Calculated properties

Crystal	Space group	System	Method	Remark	Result
YMg$_{16}$Al$_{12}$	I-43m	-	DFT-r2SCAN	-	interband ε2 (3 eV) 9.0; interband ε2 (5 eV) 1.7
zinc selenite	P2$_{1}$/c	-	r2SCAN with spin–orbit coupling	-	valence spin splitting 0.00 meV; valence spin splitting coefficient α 0.00 eV Å; conduction spin splitting 0.00 meV; conduction spin splitting coefficient α 0.00 eV Å
ZnV$_{2}$O$_{6}$(10-1) on CaTiSiO$_{5}$(100)	-	-	r2SCAN+rVV10	-	work of separation 1.19 J/m²; shortest distance across 1.91 Å; interface dipole 0.46 eV
Tm$_{6}$PuO$_{12}$	R-3	-	DFT-r2SCAN	-	volume 13 Å³ per atom
CsLiHg2Cl6	R-3	-	r2SCAN with spin–orbit coupling	-	valence spin splitting 0.00 meV; valence spin splitting coefficient α 0.00 eV Å; conduction spin splitting 0.00 meV; conduction spin splitting coefficient α 0.00 eV Å
NaTi2(AsO4)3	R-3c	-	DFT-r2SCAN	-	energy above hull 0.0 meV/atom; cohesive energy 5.05 eV/atom; density 3.52 g/cm³
IrAlO$_{4}$	Pmmm	0% unlike-species pairs, Pmmm ordering	DFT-r2SCAN	-	theoretical band gap 0.0 eV
amorphous Si$_{0.42}$Al$_{0.23}$Zr$_{0.23}$Sr$_{0.12}$O$_{0.81}$N$_{0.64}$	-	-	r2SCAN+rVV10	a learned potential made the glass; this method failed its lab check; its conductivities tend to be low	Allen-Feldman thermal conductivity (600 K) 1.04 W/(m K)
MoZrSnSe$_{6}$	R3	-	r2SCAN+rVV10	-	density 5.824 g/cm³; mean distance to the nearest neighbour 2.582 Å; lattice constant a 6.572 Å; lattice constant c 17.83 Å; mean distance from the Mo site to its 6 nearest neighbours 2.561 Å
Zn4STe3	C2/m	-	PET-OMat-S (machine-learned potential)	-	formation energy -0.2 eV per atom
Sc$_{3}$Ti$_{5}$C$_{8}$	R-3m	-	DFT-PBEsol	-	formation energy -0.6 eV per atom
CaTe(100) on PbSe(100)	-	-	r2SCAN+rVV10	-	work of separation 0.832 J/m²; shortest distance across 3.00 Å